Simulation summary

Q: What does r2SCAN give for Zr3NbN4 (Pm-3m)?
A: The volume is 11.7 Å³ per atom.